We ran r²SCAN on Ni3CuSi4 (Pm) and found that its unit cell volume (Z = 1) is 98.00 Å³.